Calculated properties

OFR2 run on NiPdTa (No. 129) finished: unit-cell volume (6 atoms) = 85.38 Å³, volume per atom = 14.23 Å³
PBEsol+D3(BJ) run on CsCuF6Ge (No. 149) finished: unit-cell volume = 160.1 Å³, number of atoms in the cell = 9, volume per atom = 17.78 Å³
DFT (PBE) run on NaNbO3 (No. 160) finished: unit-cell volume (hexagonal axes, Z = 3) = 191.5 Å³, volume per atom = 12.77 Å³
DFT (PBEsol) run on MgCd2SeTe2 (Imm2) finished: unit-cell volume (Z = 2) = 378.4 Å³
r2SCAN+rVV10 run on Na3GaBr4 (Cmmm) finished: unit-cell volume = 431.5 Å³, number of formula units Z = 2
DFT (PBE) run on U3TiSb5 (P63/mcm) finished: unit-cell volume (18 atoms) = 444.4 Å³
DFT (r2SCAN) run on BaO8TiV2 (No. 164) finished: unit-cell volume = 187.3 Å³, number of formula units Z = 1, volume per atom = 15.61 Å³
r2SCAN+D3(BJ) run on NbI3Br (C2/m) finished: unit-cell volume (Z = 4) = 692.6 Å³
DFT (r2SCAN) run on KMnO4 (No. 62) finished: unit-cell volume = 368.6 Å³, number of atoms in the cell = 24, volume per atom = 15.36 Å³
rev-vdW-DF2 run on Pt7Se6Te2 (No. 164) finished: unit-cell volume = 311.2 Å³, number of formula units Z = 1
PBEsol+D3 run on INa3S (No. 160) finished: unit-cell volume (hexagonal axes, 15 atoms) = 428.9 Å³
DFT (r2SCAN) run on ClCsFI (No. 99) finished: unit-cell volume = 139.2 Å³, number of formula units Z = 1
r2SCAN+rVV10 run on Ca2ZnTe (Fm-3m) finished: unit-cell volume = 428.5 Å³, number of atoms in the cell = 16
DFT (PBE) run on Al4AsPSb2 (Pm) finished: unit-cell volume = 207.1 Å³, number of atoms in the cell = 8
DFT-LDA run on Br2ISn (No. 12) finished: unit-cell volume (Z = 4) = 571.5 Å³
DFT (r2SCAN) run on B3BaLiS6 (No. 9) finished: unit-cell volume = 990.9 Å³, number of atoms in the cell = 44, volume per atom = 22.52 Å³
OFR2 run on Ag7O6Ta (No. 146) finished: unit-cell volume (hexagonal axes, Z = 3) = 651.9 Å³
MACE-MPA-0 (machine-learned potential) run on AlNi2Ti (No. 225) finished: unit-cell volume = 203.4 Å³, number of atoms in the cell = 16, volume per atom = 12.71 Å³
r2SCAN+D3(BJ) run on Sc5Ag4Al (P4/mmm) finished: unit-cell volume (Z = 1) = 194.2 Å³, volume per atom = 19.42 Å³
DFT (r2SCAN) run on NaVO3·H2O (No. 4) finished: unit-cell volume = 175.5 Å³, number of formula units Z = 2
r2SCAN+rVV10 run on 4H-PbI2 (P63mc) finished: unit-cell volume = 254.6 Å³, number of formula units Z = 2
hybrid DFT (HSE06) run on BaGa2Mg4Pb (No. 123) finished: unit-cell volume (Z = 1) = 210.8 Å³
r2SCAN+rVV10 run on HO2SrV (No. 123) finished: unit-cell volume = 55.95 Å³, number of formula units Z = 1
SevenNet-0 (machine-learned potential) run on As4Hg2SiSn (No. 121) finished: unit-cell volume = 443.9 Å³, number of formula units Z = 2, volume per atom = 27.74 Å³
DFT (r2SCAN) run on Cl2Ga2SeTe (No. 4) finished: unit-cell volume (Z = 2) = 340.4 Å³
PET-OMAD-S+D3(BJ) (machine-learned potential) run on Ga2BAs3 (P3m1) finished: unit-cell volume = 114.2 Å³, number of formula units Z = 1
DFT (r2SCAN) run on LaOsSi3 (No. 107) finished: unit-cell volume (10 atoms) = 183.5 Å³, volume per atom = 18.35 Å³
DFT (r2SCAN) run on Al6AsN5 (P31m) finished: unit-cell volume (Z = 1) = 142.8 Å³
DFT (PBEsol) run on CoPtSnU2 (No. 26) finished: unit-cell volume (10 atoms) = 191.4 Å³
DFT (PBEsol) run on A15 Cr3Ge finished: unit-cell volume = 93.22 Å³, number of atoms in the cell = 8
DFT (PBEsol) run on AlInO6W (No. 149) finished: unit-cell volume (9 atoms) = 94.64 Å³, volume per atom = 10.52 Å³
DFT (r2SCAN) run on RbCrSe2 (R3m) finished: unit-cell volume (hexagonal axes) = 298.6 Å³, number of atoms in the cell = 12